r²SCAN gives orthorhombic Ba2 Pt3 Zn5 in Ibam, no. 72 a density of states at the Fermi level of 0.37 per eV per atom.